| compound | space group | system | functional | remark | result |
|---|---|---|---|---|---|
| SrHgSiS4 | Ama2 | - | HSE | - | calculated VBM–CBM gap 3.08 eV |
| Cu2ZnSi0.917Ge0.083Te4 | I-42m, No. 121 | disordered solid solution | r²SCAN+rVV10 | - | mean nearest-neighbour Si–Te distance 2.55 Å; mean nearest-neighbour Ge–Te distance 2.63 Å |
| In2Ni3Te2 | C2/m, No. 12 | +1% (100) biaxial strain | GGA-PBEsol | - | calculated VBM–CBM gap 0.00 eV |
| PtRh2Fe5 | I4/mmm, No. 139 | - | r²SCAN | - | mean atomic volume 13.2 Å^3/atom |
| AlPt2Ti2Sb | I-42d, No. 122 | - | r²SCAN | - | longitudinal piezoelectric e constant maximised over direction 0.27 C/m2; max. longitudinal piezo coefficient d 1.7 pC/N; largest shear component of the piezoelectric strain tensor 3.5 pC/N; magnitude of the hydrostatic piezoelectric coefficient dh 0.0 pC/N; largest longitudinal piezoelectric voltage constant 8.3 mV m/N; highest thickness coupling coefficient k_t² 0.1 % |
| Pt10LaSr | Pmmm, No. 47 | - | r²SCAN | - | second-order elastic constant C44 65.5 GPa; second-order elastic constant C55 76.5 GPa; second-order elastic constant C66 77.2 GPa |
| Os2Mg4LiH13 | P6_3/mmc, No. 194 | Dy_Li defect | HSE | further charges may be stable; 4f levels left out | (+/2+) CTL above the VBM 3.65 eV; (+/2+) CTL below the CBM 0.95 eV; (-/+) CTL above the VBM 3.79 eV; (-/+) CTL below the CBM 0.80 eV |
| Na2ZnPO5H | P2_1/c, No. 14 | - | HSE | - | calculated minimum vertical gap between the valence and conduction bands 5.64 eV; calculated band gap including spin-orbit coupling 5.62 eV |
| AlSc2F9 | P-3m1, No. 164 | mobile electrons | r²SCAN + spin-orbit coupling | The electrons are so heavy that they may hop rather than move in bands, which the calculation assumes | thermoelectric power at 900 K and a carrier density of 1e+18 cm⁻³ -902 μV/K; thermoelectric power at 900 K and a carrier density of 1e+19 cm⁻³ -704 μV/K; thermoelectric power at 900 K and a carrier density of 1e+20 cm⁻³ -505 μV/K; thermoelectric power at 900 K and a carrier density of 1e+21 cm⁻³ -306 μV/K |
| ordered CsI0.75Cl0.25 | Cmmm, No. 65 | - | HSE | - | calculated minimum vertical gap between the valence and conduction bands 4.91 eV; calculated band gap including spin-orbit coupling 4.63 eV; calculated minimum vertical band gap in the presence of SOC 4.63 eV |
| HgBaSe2 | Pmc2_1, No. 26 | Li_Hg defect, crystallographic site 2b, atomic coordinates (0.5, 0.14, 0.51) | r²SCAN+rVV10 with HSE06 band edges | - | zero-phonon line for electron capture in charge state 0 1.11 eV; lattice relaxation energy for electron capture by the 0 charge state 0.40 eV; average phonon energy ⟨ħω⟩ for electron trapping at a defect of charge 0 17 meV; lower bound on the Huang–Rhys factor S for electron capture in charge state 0 23.0; classical barrier for nonradiative electron capture in the 0 charge state 0.32 eV; emission maximum assuming radiative electron capture by a center of charge 0 0.71 eV |
| CeKBr4 | C2/m, No. 12 | - | r²SCAN+rVV10 | - | mean atomic volume 36.6 Å^3/atom |
| iron-chromium-boron glass (62 at.% Fe, 20 at.% Cr and 18 at.% B) | - | - | r²SCAN | a learned potential made the glass | mass density 7.13 g/cm^3 |
| K3NaCo2Cl8 | P-3m1 | - | r²SCAN+U+rVV10 | - | E_hull 53 meV per atom; ρ 2.34 g/cm^3 |
| 2H-TaNaS2 | - | - | HSE | - | calculated minimum vertical gap between the valence and conduction bands 1.93 eV; calculated band gap including spin-orbit coupling 1.03 eV; calculated minimum vertical band gap in the presence of SOC 1.90 eV |
| ordered In0.5Ga0.5N | I-42d, No. 122 | - | G0W0@r²SCAN (with r²SCAN's spin-orbit coupling added) | - | calculated minimum direct band gap (G0W0+SOC) 1.49 eV; calculated G₀W₀+SOC gap difference Eg(direct) − Eg(fundamental) 0.00 eV |
| InLaSr2N | P4/mmm, No. 123 | - | r²SCAN+rVV10 | - | 5d orbital population per La atom (occupied states) 1.9; occupied La 5d band center relative to the Fermi level -1.69 eV; 4f orbital population per La atom (occupied states) 0.2; occupied La 4f band center relative to the Fermi level -1.38 eV; 5s orbital population per In atom (occupied states) 1.5; occupied In 5s band center relative to the Fermi level -4.98 eV |
| In4BSb5 | R3m, No. 160 | - | r²SCAN | - | mean atomic volume 31.9 Å^3/atom |
| TaV2AuN | P4/mmm | - | r²SCAN | - | θCW -439 K |
| NiTaB | Pnma, No. 62 | - | r²SCAN | - | absorptance averaged over the solar spectrum in the opaque limit 43 %; visible light transmission (VLT) through a 10 nm film 19 %; width of the hyperbolic frequency range 0.00 eV; absorptive part ε2 of the interband dielectric function averaged from 800 to 2500 nm 40 |
| La4Mg | I4/m | - | r²SCAN | - | 5d-projected local density of states at the Fermi level per eV per lanthanum atom 1.20; 4f-projected local density of states at the Fermi level per eV per lanthanum atom 0.11 |
| Cs2Se (caesium selenide) | Fm-3m, No. 225 | in the Cs2S lattice | HSE | - | ⟨dNN⟩ 3.538 Å; average of the 8 shortest interatomic distances from the Se site 3.538 Å |
| Zr2ON2 | P1, No. 1 | C_N defect, Wyckoff site 1a, x = 0.98, y = 1.0, z = 0.74 | r²SCAN with HSE06 band edges | - | zero-phonon line for electron capture in charge state 0 1.59 eV; lattice relaxation energy for electron capture by the 0 charge state 0.56 eV; average phonon energy ⟨ħω⟩ for electron trapping at a defect of charge 0 59 meV; lower bound on the Huang–Rhys factor S for electron capture in charge state 0 9.5; classical barrier for nonradiative electron capture in the 0 charge state 0.48 eV; emission maximum assuming radiative electron capture by a center of charge 0 1.03 eV |
| Ta2NbWRu2 | Cmmm | at 10 GPa | GGA-PBEsol | - | frequency of the lowest Γ-point optical mode (negative values denote imaginary frequencies) 108.9 cm-1 |